DFT results

r2SCAN meta-GGA gives Pt6InSn [No. 123] a unit-cell volume of 129.8 Å³ and a number of formula units Z of 1. r2SCAN meta-GGA gives Rb2Al2Sb2O7 [No. 164] a volume of the conventional unit cell of 235.2 Å³ and a number of atoms in the cell of 13. r2SCAN meta-GGA gives Mg5BeNiO8 [No. 71] a unit cell volume of 274.4 Å³ and a number of atoms in the cell of 30. r2SCAN+U predicts that RbNi2F6 [No. 227] has a cell volume V (72 atoms) of 1020 Å³.